Simulation summary

Calculations on Cu₃BiS₂Te₂ (Cmm2, orthorhombic) with PET-OMat-S (machine-learned potential) yield a unit cell volume (Z = 2) of 381.3 Å³.
With r2SCAN+rVV10, we obtain for CuHgPS₄ (I-4, tetragonal) a unit-cell volume of 281.5 Å³ and a number of atoms in the cell of 14.